Calculated properties

Bi₂Th₃O₈I₂ (R3̄m) was studied in r2SCAN+rVV10, where its formation energy equals -2.93 eV/atom.